DFT results

Q: What does the study of a defect in HSE06 (with r2SCAN+rVV10's lattice and size correction) give for the Ta_Sb defect in Bi₄Sb₂S₉ (C2/c, no. 15)?
A: The donor level below the CBM (HSE06) is 0.57 eV, the defect acceptor ionization energy EA − EV calculated with HSE06 is 1.43 eV and the deepest defect level from the nearest band edge (HSE06) is 0.57 eV.